Crystal & Symmetry & Functional & Result \\
\hline
SnCd$_{2}$SeS$_{3}$ & Cm, no. 8 & DFT (r2SCAN) & unit cell volume 386.4 Å³; number of formula units Z 2 \\
PbSnBa$_{4}$O$_{8}$ & Cmmm, no. 65 & r²SCAN+D3(BJ) & conventional cell volume (Z = 2) 474.7 Å³ \\
Zn$_{4}$Sb$_{2}$S & P4/mmm, no. 123 & PET-MAD-S 1.6 (machine-learned potential) & unit cell volume 158.2 Å³; number of formula units Z 1 \\
SnGe3 & Imm2 & vdW-DF-cx & unit cell volume 426.8 Å³; number of atoms in the cell 16 \\
Zn$_{11}$Y$_{3}$ & Immm, no. 71 & DFT (r2SCAN) & conventional cell volume 488.6 Å³; number of atoms in the cell 28 \\
MnNiTe & F$\bar{4}$3m, no. 216 & DFT (r2SCAN) & cell volume (Z = 4) 214.9 Å³ \\
W3MoS6Se2 & Cm & MACE-MPA-0+D3(BJ) (machine-learned potential) & unit cell volume 444.2 Å³; number of formula units Z 2; volume per atom 18.51 Å³ \\
AlSc$_{3}$N$_{4}$ & C2/m, no. 12 & PET-MAD-S 1.6 (machine-learned potential) & conventional cell volume 338.8 Å³; number of formula units Z 4 \\
6H-SiC & - & rev-vdW-DF2 & cell volume (Z = 6) 125.4 Å³ \\
BaLa2Hg3 & P4/mmm & DFT (LDA) & unit-cell volume (6 atoms) 175.0 Å³ \\
NiCaGe$_{2}$ & Cmcm, no. 63 & SOGGA & unit-cell volume (16 atoms) 283.8 Å³ \\
FeNi5Pd2 & I4/mmm & DFT (r2SCAN) & unit cell volume (16 atoms) 189.9 Å³ \\
Na$_{4}$KPI$_{2}$ & R$\bar{3}$m, no. 166 & DFT (r2SCAN) & conventional cell volume (hexagonal axes, 24 atoms) 824.6 Å³; volume per atom 34.36 Å³ \\
Mg$_{4}$CoO$_{5}$ & Immm, no. 71 & DFT-PBE & volume of the unit cell (Z = 2) 191.2 Å³; volume per atom 9.562 Å³ \\
Mo$_{3}$WSe$_{8}$ & Imm2, no. 44 & rev-vdW-DF2 & cell volume 492.7 Å³; number of formula units Z 2 \\
Zr5CSb3 & P63/mcm & DFT (r2SCAN) & unit cell volume (18 atoms) 359.3 Å³; volume per atom 19.96 Å³ \\
ScSbO$_{3}$ & R3m, no. 160 & DFT-PBEsol & cell volume (hexagonal axes, 15 atoms) 217.7 Å³; volume per atom 14.51 Å³ \\
C$_{4}$H$_{13}$GaN$_{2}$ & P$\bar{1}$, no. 2 & r²SCAN+rVV10 & unit-cell volume (Z = 2) 347.2 Å³ \\
Be$_{13}$Gd & Fm$\bar{3}$c, no. 226 & DFT (r2SCAN) & unit-cell volume 1066 Å³; number of formula units Z 8 \\
trigonal K$_{2}$GeF$_{6}$ & - & MACE-MPA-0 (machine-learned potential) & volume of the unit cell 136.8 Å³; number of formula units Z 1 \\
AlB7N8 & Imm2 & DFT (LDA) & cell volume V 292.1 Å³; number of atoms in the cell 32; volume per atom 9.128 Å³ \\
W$_{3}$Nb & P4/mmm, no. 123 & hybrid DFT (HSE06) & conventional cell volume (Z = 1) 64.79 Å³; volume per atom 16.20 Å³ \\
TiGeO$_{3}$ & R$\bar{3}$, no. 148 & r²SCAN+U+rVV10 & cell volume (hexagonal axes) 414.9 Å³; number of atoms in the cell 30 \\
Ba6V2W2O17 & R-3m & DFT (r2SCAN) & volume of the conventional unit cell (hexagonal axes, 162 atoms) 2500 Å³; volume per atom 15.43 Å³ \\
Hg6S5Se & P-4m2 & PBE+D3(BJ) & cell volume V (12 atoms) 320.9 Å³; volume per atom 26.75 Å³ \\
Sn2PtSe6 & P-3m1 & PET-MAD-S 1.6+D3(BJ) (machine-learned potential) & volume of the conventional unit cell 218.8 Å³; number of formula units Z 1; volume per atom 24.31 Å³ \\
ZnMg$_{5}$S$_{4}$Te$_{2}$ & P3m1, no. 156 & DFT-PBEsol & unit cell volume 301.9 Å³; number of atoms in the cell 12 \\
BaIrAlO6 & P-31c & DFT-PBEsol & volume of the conventional unit cell (18 atoms) 256.0 Å³ \\
BaScZn4 & Pmmm & SOGGA11 & volume of the unit cell 142.1 Å³; number of atoms in the cell 6; volume per atom 23.68 Å³ \\
Sn2Hf3GeSi2O16 & Pmm2 & MACE-MPA-0 (machine-learned potential) & unit cell volume 265.9 Å³; number of atoms in the cell 24 \\
TaHfGdO$_{6}$ & P2$_{1}$/c, no. 14 & DFT (r2SCAN) & conventional cell volume (36 atoms) 455.8 Å³; volume per atom 12.66 Å³ \\
Al$_{2}$PtTi & Fm$\bar{3}$m, no. 225 & DFT-PBE & cell volume V (Z = 4) 243.3 Å³ \\